Calculated properties

PBE gives D019 MoCo3 a cell volume V of 92.10 Å³ and a number of atoms in the cell of 8.
PBEsol predicts that Pb2ZrSnO6 (space group P4mm, #99) has a cell volume V of 140.6 Å³ and a number of formula units Z of 1.
PBEsol gives Au2PbHfO4 (space group P-3m1) a cell volume V of 129.4 Å³ and a number of atoms in the cell of 8.
r2SCAN+SOC predicts that Lu2AsTe (space group R-3m) has a cell volume V (hexagonal axes) of 300.1 Å³, a number of atoms in the cell of 12 and a volume per atom of 25.00 Å³.